Computed values

[r2SCAN and HSE06] Gd3MnGaS7 (P63): max. longitudinal piezo coefficient e = 1.26 C m⁻², largest longitudinal piezoelectric modulus d = 19.0 pC/N, largest shear piezoelectric modulus d = 19.3 pC/N, absolute hydrostatic piezoelectric constant d_h = 7.7 pC/N, largest longitudinal piezoelectric voltage constant = 107 mV m/N, maximum thickness-mode electromechanical coupling coefficient k_t² = 10.0 %
[DFT (r2SCAN)] SrBiO3 (R3): max. longitudinal piezo coefficient e = 1.11 C m⁻², largest longitudinal piezoelectric modulus d = 17.3 pC/N, largest shear piezoelectric modulus d = 35.0 pC/N, absolute hydrostatic piezoelectric constant d_h = 5.2 pC/N, largest longitudinal piezoelectric voltage constant = 61.1 mV m/N, maximum thickness-mode electromechanical coupling coefficient k_t² = 3.0 %
[r2SCAN+rVV10 and r2SCAN] MgSb2F12 (magnesium hexafluoroantimonate) (C2): max. longitudinal piezo coefficient e = 0.06 C m⁻², largest longitudinal piezoelectric modulus d = 1.4 pC/N, largest shear piezoelectric modulus d = 4.2 pC/N, absolute hydrostatic piezoelectric constant d_h = 0.1 pC/N, largest longitudinal piezoelectric voltage constant = 34.7 mV m/N, maximum thickness-mode electromechanical coupling coefficient k_t² = 0.1 %
[r2SCAN+rVV10 and r2SCAN] Cd4BeSe5 (I-4): max. longitudinal piezo coefficient e = 0.23 C m⁻², largest longitudinal piezoelectric modulus d = 4.2 pC/N, largest shear piezoelectric modulus d = 7.4 pC/N, absolute hydrostatic piezoelectric constant d_h = 0.0 pC/N, largest longitudinal piezoelectric voltage constant = 48.3 mV m/N, maximum thickness-mode electromechanical coupling coefficient k_t² = 0.6 %
[DFT (r2SCAN)] Hg2SnSiP4 (I-4): max. longitudinal piezo coefficient e = 0.13 C m⁻², largest longitudinal piezoelectric modulus d = 1.3 pC/N, largest shear piezoelectric modulus d = 5.1 pC/N, absolute hydrostatic piezoelectric constant d_h = 0.0 pC/N, largest longitudinal piezoelectric voltage constant = 8.2 mV m/N, maximum thickness-mode electromechanical coupling coefficient k_t² = 0.1 %
[DFT (r2SCAN)] BaB2S4 (Cc): max. longitudinal piezo coefficient e = 0.38 C m⁻², largest longitudinal piezoelectric modulus d = 22.9 pC/N, largest shear piezoelectric modulus d = 30.2 pC/N, absolute hydrostatic piezoelectric constant d_h = 7.8 pC/N, largest longitudinal piezoelectric voltage constant = 269 mV m/N, maximum thickness-mode electromechanical coupling coefficient k_t² = 5.3 %
[DFT (r2SCAN)] Mg2ScSbO6 (R3): max. longitudinal piezo coefficient e = 0.19 C m⁻², largest longitudinal piezoelectric modulus d = 1.1 pC/N, largest shear piezoelectric modulus d = 2.7 pC/N, absolute hydrostatic piezoelectric constant d_h = 1.3 pC/N, largest longitudinal piezoelectric voltage constant = 10.9 mV m/N, maximum thickness-mode electromechanical coupling coefficient k_t² = 0.1 %
[DFT (r2SCAN)] Ba3Ga3NbSi2O14 (barium niobium gallium silicate) (P321): max. longitudinal piezo coefficient e = 0.49 C m⁻², largest longitudinal piezoelectric modulus d = 5.8 pC/N, largest shear piezoelectric modulus d = 11.7 pC/N, absolute hydrostatic piezoelectric constant d_h = 0.0 pC/N, largest longitudinal piezoelectric voltage constant = 51.6 mV m/N, maximum thickness-mode electromechanical coupling coefficient k_t² = 1.5 %
[DFT (r2SCAN)] SrCu2GeSe4 (Ama2): max. longitudinal piezo coefficient e = 0.13 C m⁻², largest longitudinal piezoelectric modulus d = 2.9 pC/N, largest shear piezoelectric modulus d = 10.0 pC/N, absolute hydrostatic piezoelectric constant d_h = 1.9 pC/N, largest longitudinal piezoelectric voltage constant = 27.6 mV m/N, maximum thickness-mode electromechanical coupling coefficient k_t² = 0.2 %